Calculations on K3ScSb2Se6 (space group C2/m) with r²SCAN+rVV10 yield an electron mass parallel to the a-axis of 0.34 m_0, an electron effective mass along [010] of 0.35 m_0 and a conduction-band effective mass normal to the (001) plane of 13 m_0.
With r²SCAN, we obtain for Ba4Cu2Sc2O9 (space group Fmmm) an effective electron mass in the c direction of 5.2 m_0 and an electron effective mass along [010] of 5.8 m_0.
Calculations on C7H13N3 (space group P-1) with r²SCAN+rVV10 yield an effective electron mass at 3° to the [111] direction of 1.2 m_0, an effective electron mass at 19° to the [11−1] direction of 1.5 m_0 and an effective electron mass at 24° to the [1−10] direction of 2.8 m_0.
Calculations on Se2S (space group C2) with r²SCAN+rVV10 yield a conduction-band effective mass at 4° from the c axis of 0.22 m_0, an effective electron mass at 4° to the a* axis of 0.53 m_0 and an electron effective mass along [010] of 0.69 m_0.
Calculations on Pb3Te2Cl2 (space group C2/m) with r²SCAN+rVV10 yield an electron effective mass along [010] of 0.15 m_0, an effective electron mass at 6° to the a direction of 0.27 m_0 and an electron effective mass along a direction 6° from the reciprocal axis c* of 1.0 m_0.
Calculations on Bi3BS6 (space group Cmc21) with r²SCAN yield an electron mass parallel to the a-axis of 0.26 m_0, an electron effective mass along [010] of 0.41 m_0 and an effective electron mass in the c direction of 0.57 m_0.
With r²SCAN, we obtain for Ba4GaNbO8 (space group P21/c) an electron effective mass along [010] of 0.65 m_0 and an electron mass parallel to the a-axis of 12 m_0.
Calculations on Ca2MgNpN4 (space group I4/mmm) with r²SCAN yield an ab-plane effective electron mass of 2.0 m_0.